Simulation summary

SrPt₄Ga₂Al in R-3m, no. 166 / r2SCAN meta-GGA / optical reflectivity R at 450 nm: 54 % / optical reflectivity R at 550 nm: 65 % / optical reflectivity R at 633 nm: 66 % / optical reflectivity R at 650 nm: 66 %
matlockite-type BaClF in P4/nmm, no. 129, (001) surface plane, terminated by Cl over Ba, from the bulk band edges / r2SCAN meta-GGA / valence band maximum below the vacuum level: 7.74 eV
K₄Ba₄Ti₃SnRu₄O₂₄ in P-43m, no. 215 / HSE06 hybrid DFT / theoretical energy band gap: 1.20 eV
a-Te-Sb-Ge (33 at.% Sb and 27 at.% Ge, balance Te) / r2SCAN+rVV10 (remark: a learned potential made the glass; this method failed its lab check; its conductivities tend to be low) / Allen-Feldman thermal conductivity at 600 K: 0.155 W/mK
RuIr₂Cu in P4/mmm, no. 123 / r2SCAN meta-GGA / enthalpy of formation: 0.04 eV atom⁻¹
Mg₂SnO₄ in Pbam, no. 55 / r2SCAN meta-GGA / enthalpy of formation: -2.47 eV atom⁻¹
LaErS₃ in P2₁/m, no. 11 / r2SCAN meta-GGA / B/G ratio: 2.07 / longitudinal sound velocity vL: 4.81 km/s / shear-wave speed cs: 2.60 km/s / mean sound velocity vm: 2.90 km/s / TD: 302 K / κph,min: 0.68 W/mK
Cs₄Au₂BiP in Amm2, no. 38 / r2SCAN+rVV10 / electron DOS mass mde: 0.77 m₀ / effective density of states in the conduction band at room temperature: 1.7e+19 cm^-3 / CB1–CB2 separation: 0.63 eV / effective mass of holes: 1.4 m₀ / hole DOS effective mass: 1.4 m₀ / VB effective density of states at room temperature: 4.3e+19 cm^-3
C₁₃H₁₃NO₃S in P2₁, no. 4 / r2SCAN+rVV10 / energy above the hull (EAH): 233 meV atom⁻¹ / cohesive energy: 4.92 eV atom⁻¹ / calculated density: 1.47 g/cc
CrSbF₄ in Pmn2₁, no. 31 / r2SCAN+U / energy above the hull (EAH): 292 meV atom⁻¹ / calculated density: 4.08 g/cc / DFT+SOC formation energy: -2.289 eV atom⁻¹
BaGe₂As₂ in P4₂mc, no. 105 / HSE06+SOC / intrinsic Seebeck coefficient along the a axis at 600 K: -89 μV/K / intrinsic Seebeck coefficient along the a axis at 900 K: -68 μV/K / intrinsic Scc(600 K): 210 μV/K / intrinsic Scc(900 K): 188 μV/K
CaPt2Zn3 in P6/mmm / PET-MAD-S 1.6 (machine-learned potential) (remark: without LO-TO splitting) / highest phonon wavenumber at q = 0 (without LO–TO splitting): 255 cm^-1
La3CuN3 in P4/mmm / DFT (PBEsol) / DOS within ~0.2 eV of EF: 0.218 states/eV per atom / Voigt–Reuss–Hill shear modulus: 64.19 GPa / Hill Young's modulus EH: 164.4 GPa / second-order elastic constant C11: 204.0 GPa / second-order elastic constant C12: 88.82 GPa / second-order elastic constant C13: 63.02 GPa
CoSbSe3 in Pnma, 121Sb Mössbauer spectrum / r2SCAN+rVV10 / δIS (Sb, rel. to InSb): -5.25 mm/s / Sb quadrupole interaction eQV_zz: 8.38 mm/s / electric field gradient Vzz at Sb: -19.1 ×10²¹ V/m² / (Vxx − Vyy)/Vzz at the Sb site: 0.22
KNbO₃ in P4mm, no. 99 / HSE06 hybrid DFT / theoretical Eg (direct): 3.906 eV
La₂CuScS₅ in Cmc2₁, no. 36 / r2SCAN meta-GGA / B/G ratio: 2.00 / longitudinal sound velocity vL: 5.37 km/s / shear-wave speed cs: 2.94 km/s / mean sound velocity vm: 3.28 km/s / TD: 353 K / κph,min: 0.82 W/mK
CdZnGe₂P₄ in I-4, no. 82, hole carriers / HSE06+SOC / thermoelectric power (TEP) at 600 K with doping of 1e+18 per cubic centimetre: 622 μV/K / thermoelectric power (TEP) at 600 K with doping of 1e+19 per cubic centimetre: 425 μV/K / thermoelectric power (TEP) at 600 K with doping of 1e+20 per cubic centimetre: 239 μV/K / thermoelectric power (TEP) at 600 K with doping of 1e+21 per cubic centimetre: 92 μV/K
Na₃LiSn₂O₆ in C2/m, no. 12 / HSE06 hybrid DFT / theoretical direct band gap: 4.72 eV / theoretical band gap with SOC: 4.59 eV / theoretical min. direct gap (incl. SOC): 4.71 eV
β-V₃S / r2SCAN meta-GGA (remark: metallic, and in good metals electrons carry most of the heat) / B/G ratio: 2.13 / longitudinal sound velocity vL: 7.52 km/s / shear-wave speed cs: 4.05 km/s / mean sound velocity vm: 4.52 km/s / TD: 581 K / κph,min: 1.6 W/mK
Ti₂Ni₂InSb in I-42d, no. 122, at 300 kelvin / r2SCAN meta-GGA / 50% quantile of the κL-weighted phonon frequency distribution: 68 cm^-1 / 90% quantile of the κL-weighted phonon frequency distribution: 110 cm^-1
Pd₆SiBi₂ in Immm, no. 71 / r2SCAN meta-GGA / DOS(EF): 0.33 per eV per atom
CdHOBr in P6₃mc, no. 186, +1.5% isotropic strain within the (0001) plane / r2SCAN meta-GGA / lowest optical phonon frequency at Γ (imaginary shown as negative): 33.81 cm^-1 / relative permittivity εr (electronic contribution, averaged over directions): 3.809 / directionally averaged long-wavelength refractive index: 1.952 / optical birefringence (extraordinary minus ordinary): -0.065
LaF₃ in Pmmn, no. 59, hole carriers / HSE06+SOC / largest ratio of power factor to scattering time at room temperature: 12 ×10¹⁰ W/(m K² s) / largest ratio of power factor to scattering time at 600 K: 27 ×10¹⁰ W/(m K² s) / largest ratio of power factor to scattering time at 900 K: 36 ×10¹⁰ W/(m K² s)
CaGaSb in Cmcm, no. 63 / r2SCAN+rVV10 / normalized first moment of the occupied Sb 5p projected density of states about EF: -2.54 eV
AgGaTe2 in R3m / r2SCAN+rVV10 / ε1 at 633 nm: 6.8 / absorptive part ε2 of the complex permittivity for 633 nm light: 3.7
ZrO₂ with a MoRh overlayer / r2SCAN with HSE06 band edges (remark: a learned potential made the glass; doubtful) / p-SBH: 3.65 eV
HfMn₄Al in F-43m, no. 216 / r2SCAN meta-GGA / maximum integrated spin magnetization within an atomic sphere: 2.65 μ_B / energy difference E_non-AM − EAM between the most stable non-altermagnetic and altermagnetic orders: -67 meV per magnetic atom
Hf₃Zr₂Sb₂ in C2/m, no. 12 / r2SCAN meta-GGA / ρλ figure of merit along the worst transport axis: 24.5 ×10⁻¹⁶ Ω m²
rosiaite-type CaSb₂O₆ / r2SCAN meta-GGA / CBM effective mass: 0.42 m₀
WPtCu in P4/nmm, -2% biaxial strain in the (110) plane / HISS+SOC / volume per atom: 13.9 Å3/atom
ScAuAl in P-62c, no. 190 / r2SCAN meta-GGA (remark: metallic, and in good metals electrons carry most of the heat) / B/G ratio: 2.55 / longitudinal sound velocity vL: 4.64 km/s / shear-wave speed cs: 2.35 km/s / mean sound velocity vm: 2.64 km/s / TD: 298 K / κph,min: 0.75 W/mK
Cu₂GaAlO₄ in P-3m1, no. 164 / r2SCAN meta-GGA / shear elastic modulus: 76.0 GPa / modulus of elasticity in tension: 200 GPa / Poisson ratio: 0.32 / calculated density: 5.75 g/cc / bulk modulus: 173 GPa / universal anisotropy index (5G_V/GR + KV/KR − 6): 2.4